First-principles data

Formula, Space group, Functional, Result
Cs2InGaSe4, C2, r2SCAN, unit cell volume 588.4 Å³; number of formula units Z 2
RbLiS, P-6m2, MACE-MPA-0 (machine-learned potential), cell volume (Z = 1) 77.84 Å³